La4Cu3Bi8 [P-4m2]; r²SCAN+rVV10; energy above hull: 13 meV/atom; cohesive energy: 4.01 eV/atom; states at Fermi level: 0.37 per eV per atom; unenhanced Sommerfeld coefficient: 12.9 mJ/(mol K²); density: 9.61 g/cm³; formation energy with spin-orbit coupling: -0.693 eV/atom
MnGa2AlSe6 [C2/c]; r²SCAN; energy above hull: 93 meV/atom; cohesive energy: 3.48 eV/atom; states at Fermi level: 0.22 per eV per atom; unenhanced Sommerfeld coefficient: 5.1 mJ/(mol K²); density: 5.11 g/cm³
Sn3Se3S [Cmcm, no. 63]; r²SCAN+rVV10; energy above hull: 109 meV/atom; cohesive energy: 3.45 eV/atom; states at Fermi level: 0.43 per eV per atom; unenhanced Sommerfeld coefficient: 7.07 mJ/(mol K²); density: 5.59 g/cm³; formation energy with spin-orbit coupling: -0.363 eV/atom
Cu2ZnInS4 [I-42m]; r²SCAN; energy above hull: 19 meV/atom; cohesive energy: 3.56 eV/atom; states at Fermi level: 0.56 per eV per atom; unenhanced Sommerfeld coefficient: 10.56 mJ/(mol K²); density: 4.57 g/cm³
ZrCo3B2 [P6/mmm, no. 191]; r²SCAN; energy above hull: 57 meV/atom; cohesive energy: 5.85 eV/atom; states at Fermi level: 0.49 per eV per atom; unenhanced Sommerfeld coefficient: 6.90 mJ/(mol K²); density: 7.90 g/cm³
Pd6CuBi [P4/mmm, no. 123]; r²SCAN; energy above hull: 39 meV/atom; cohesive energy: 3.99 eV/atom; states at Fermi level: 0.74 per eV per atom; unenhanced Sommerfeld coefficient: 14.00 mJ/(mol K²); density: 12.05 g/cm³; formation energy with spin-orbit coupling: -0.109 eV/atom
MgGaAlGe [Pm, no. 6]; r²SCAN; energy above hull: 175 meV/atom; cohesive energy: 2.97 eV/atom; states at Fermi level: 0.27 per eV per atom; unenhanced Sommerfeld coefficient: 2.60 mJ/(mol K²); density: 4.35 g/cm³
Ti5Nb2Pt [I4/mmm, no. 139]; r²SCAN; energy above hull: 84 meV/atom; cohesive energy: 5.51 eV/atom; states at Fermi level: 1.26 per eV per atom; unenhanced Sommerfeld coefficient: 23.68 mJ/(mol K²); density: 7.74 g/cm³; formation energy with spin-orbit coupling: -0.265 eV/atom
Sc5WRu6 [Cmmm]; r²SCAN; energy above hull: 0.0 meV/atom; cohesive energy: 6.05 eV/atom; states at Fermi level: 0.42 per eV per atom; unenhanced Sommerfeld coefficient: 12.0 mJ/(mol K²); density: 8.79 g/cm³; formation energy with spin-orbit coupling: -0.559 eV/atom
NpFeRh2 [P4/mmm, no. 123]; r²SCAN; energy above hull: 32 meV/atom; cohesive energy: 5.42 eV/atom; states at Fermi level: 1.09 per eV per atom; unenhanced Sommerfeld coefficient: 10.28 mJ/(mol K²); density: 12.88 g/cm³; formation energy with spin-orbit coupling: -0.473 eV/atom
BaLaSb [I4/mmm, no. 139]; r²SCAN+rVV10; energy above hull: 24 meV/atom; cohesive energy: 4.17 eV/atom; states at Fermi level: 0.93 per eV per atom; unenhanced Sommerfeld coefficient: 6.57 mJ/(mol K²); density: 5.81 g/cm³; formation energy with spin-orbit coupling: -1.087 eV/atom
Mg4Ir7Si6 [Im-3m, no. 229]; r²SCAN; energy above hull: 74 meV/atom; cohesive energy: 5.65 eV/atom; states at Fermi level: 0.43 per eV per atom; unenhanced Sommerfeld coefficient: 17.2 mJ/(mol K²); density: 10.63 g/cm³; formation energy with spin-orbit coupling: -0.656 eV/atom
CsFeNpS3 [Cmcm, no. 63]; r²SCAN+rVV10; energy above hull: 11 meV/atom; cohesive energy: 4.81 eV/atom; states at Fermi level: 0.37 per eV per atom; unenhanced Sommerfeld coefficient: 5.16 mJ/(mol K²); density: 5.38 g/cm³; formation energy with spin-orbit coupling: -1.498 eV/atom
Ca2PtRuO6 [C2/m, no. 12]; r²SCAN; energy above hull: 70 meV/atom; cohesive energy: 5.19 eV/atom; states at Fermi level: 0.03 per eV per atom; unenhanced Sommerfeld coefficient: 0.7 mJ/(mol K²); density: 6.74 g/cm³; formation energy with spin-orbit coupling: -1.880 eV/atom
Pd8AgBi2 [C2/m, no. 12]; r²SCAN; energy above hull: 38 meV/atom; cohesive energy: 3.82 eV/atom; states at Fermi level: 0.39 per eV per atom; unenhanced Sommerfeld coefficient: 10.1 mJ/(mol K²); density: 12.18 g/cm³; formation energy with spin-orbit coupling: -0.126 eV/atom
Ca2CuGe3 [P6/mmm, no. 191]; r²SCAN; energy above hull: 10 meV/atom; cohesive energy: 3.87 eV/atom; states at Fermi level: 0.26 per eV per atom; unenhanced Sommerfeld coefficient: 3.66 mJ/(mol K²); density: 4.67 g/cm³
FrPtP [P21/c, no. 14]; r²SCAN+rVV10; energy above hull: 0.0 meV/atom; states at Fermi level: 0.18 per eV per atom; unenhanced Sommerfeld coefficient: 1.26 mJ/(mol K²); density: 8.63 g/cm³; formation energy with spin-orbit coupling: -0.647 eV/atom
Ag12In3Sn [P4/mmm, no. 123]; r²SCAN; energy above hull: 23 meV/atom; cohesive energy: 2.83 eV/atom; states at Fermi level: 0.29 per eV per atom; unenhanced Sommerfeld coefficient: 11.0 mJ/(mol K²); density: 9.88 g/cm³; formation energy with spin-orbit coupling: -0.020 eV/atom
Y5Ir2Ag2 [Cmce]; r²SCAN; energy above hull: 49 meV/atom; cohesive energy: 5.09 eV/atom; states at Fermi level: 0.84 per eV per atom; unenhanced Sommerfeld coefficient: 17.82 mJ/(mol K²); density: 7.93 g/cm³; formation energy with spin-orbit coupling: -0.569 eV/atom
Lu2CoGe2 [C2/m, no. 12]; r²SCAN; energy above hull: 12 meV/atom; cohesive energy: 4.96 eV/atom; states at Fermi level: 0.47 per eV per atom; unenhanced Sommerfeld coefficient: 5.60 mJ/(mol K²); density: 10.03 g/cm³
Ra4Ni3CoS8 [Amm2]; r²SCAN; energy above hull: 22 meV/atom; cohesive energy: 4.37 eV/atom; states at Fermi level: 0.26 per eV per atom; unenhanced Sommerfeld coefficient: 9.9 mJ/(mol K²); density: 6.05 g/cm³; formation energy with spin-orbit coupling: -1.360 eV/atom
BaNi5P2 [Immm, no. 71]; r²SCAN; energy above hull: 116 meV/atom; cohesive energy: 4.51 eV/atom; states at Fermi level: 0.70 per eV per atom; unenhanced Sommerfeld coefficient: 13.20 mJ/(mol K²); density: 7.00 g/cm³
Ca4Bi2Sb [I-42d, no. 122]; r²SCAN+rVV10; energy above hull: 11 meV/atom; cohesive energy: 3.48 eV/atom; states at Fermi level: 0.68 per eV per atom; unenhanced Sommerfeld coefficient: 11.27 mJ/(mol K²); density: 5.36 g/cm³; formation energy with spin-orbit coupling: -1.095 eV/atom
Ni5InAs [P4/mmm]; r²SCAN; energy above hull: 2 meV/atom; cohesive energy: 4.25 eV/atom; states at Fermi level: 0.18 per eV per atom; unenhanced Sommerfeld coefficient: 2.94 mJ/(mol K²); density: 8.96 g/cm³